DFT results

r2SCAN+U and HSE06 gives orthorhombic V3O5F [Pmn2_1] a largest thickness-shear coupling k² of 6.2 %, a maximum effective transverse piezoelectric stress constant of a clamped thin film of 0.87 C/m² and an energy-harvesting figure of merit FOM_max of 3.7 GPa.
MN15-L predicts that monoclinic TiTaO4 [P2/c] has a magnetic moment of 0.17 μ_B/atom.